compound & space group & functional & remark & mixing energy relative to LaCuO$_{2}$ and YCuO$_{2}$ in the R-3m structure [meV/atom] \\
\hline
LaYCu$_{2}$O$_{4}$ & P2/m, no. 10 & MACE-MPA-0 (machine-learned potential) & doubtful: the cell and its end members may not have kept one structure & 10.93 \\